According to DFT (PBEsol), ErAlSi2 (P-3m1, #164) has a D(E) averaged from about 0.2 eV below to about 0.2 eV above EF of 1.833 states/eV per atom, a spin polarisation in the vicinity of the Fermi level of -88.54 % and a maximum local spin moment of 2.493 μ_B.
At the HSE06 hybrid DFT level, the (001) facet of Ba2Ru7O18 (P-1, #2) (outermost layer O, subsurface Ru, from the bulk band edges) shows a surface EA of 5.03 eV.